Crystal; Symmetry; System; Method; Remark; Result
Cs3Pr2PmSe6; C2/m; -; r²SCAN+rVV10; -; electron effective mass m* 0.49 m₀
SrMnTeO6; P312; -; r²SCAN+U; -; "first-order pressure coefficient of the electronic gap 29.0 meV/GPa; computed volume deformation potential of the band gap aV -2.92 eV; computed direct-gap volume deformation potential aV -3.11 eV; d ln μ/d ln V of the magnetic moment μ 0.28; bulk modulus of elasticity 101 GPa"
Sb2OSe2; C2/m; -; r²SCAN+SOC; The undoped crystal's own electrons and holes change the coefficient by 10 μV/K or more up to 10¹⁹ per cm³ at 900 K, and the second set's often at heavier doping and lower temperature too. Those values, of which some even have their sign reversed, hang on the gap, and on giving electrons and holes the same relaxation time. r2SCAN usually makes a gap too narrow. HSE06 gives these bands a gap of 1.35 eV; "intrinsic Seebeck coefficient along the direction of highest electrical conductivity at 600 K -924 μV/K; intrinsic Seebeck coefficient along the direction of highest electrical conductivity at 900 K -641 μV/K; thermoelectric power of the undoped crystal along its second-best conducting axis at 600 K 389 μV/K; thermoelectric power of the undoped crystal along its second-best conducting axis at 900 K 141 μV/K; thermopower S at 600 K (undoped, direction of third-highest electrical conductivity) 856 μV/K; thermopower S at 900 K (undoped, direction of third-highest electrical conductivity) 649 μV/K"
GdAgCu4; F-43m; Ag_{Cu}×, 24-atom supercell, referenced to the pure elements; HSE06 hybrid DFT; doubtful: it includes the strain energy of another functional's geometry; defect formation enthalpy ΔHf 0.54 eV
Li2GaAlSe2S2; C2; -; HSE06 hybrid DFT; -; E_form -1.19 eV atom⁻¹
Ca2Hf3O8; C2/m; -; PBE0; -; "computed minimum direct energy gap 6.74 eV; bandgap calculated with spin–orbit coupling (SOC) 6.60 eV; ρ_calc 6.71 g/cm³; E_hull (compound itself excluded from the hull) 46 meV per atom"
RaMnPF; P4/nmm; -; HSE06 with independent particles, at long wavelengths; -; "HSE06 independent-particle birefringence in the long-wavelength limit 0.225; long-wavelength refractive index (HSE06-IPA) 2.44"
CuBeGaSe3; Cm; -; HSE06 hybrid DFT; -; computed Eg 1.79 eV
zinc-blende GaAs; F-43m; O on As's site next to Se on As's site; HSE06 hybrid DFT; the host may rearrange around O_As–Se_As(0); "trap level Et − Ev (2+/0) 0.47 eV; trap depth Ec − Et (2+/0) 0.88 eV"
GaAl2As3; P3m1; -; PET-OMat-S (machine-learned potential); -; "VRH shear modulus G 39.59 GPa; Young's modulus (Voigt–Reuss–Hill average) 98.52 GPa; second-order elastic constant C11 122.0 GPa; second-order elastic constant C12 43.09 GPa; second-order elastic constant C13 27.48 GPa; second-order elastic constant C33 137.6 GPa"
CsKC4Bi3Se; Pm; -; r²SCAN+rVV10; -; E_form -0.27 eV atom⁻¹
Pb7S5Se2; R-3m; -; HSE06 hybrid DFT; -; computed Eg 0.83 eV